Crystal & Space group & Theory & Unit cell volume [Å³] & Number of formula units Z \\
\hline
monoclinic iron cobalt tin silicide (FeCoSnSi$_{3}$) & C2 & r²SCAN & 161.5 & 2 \\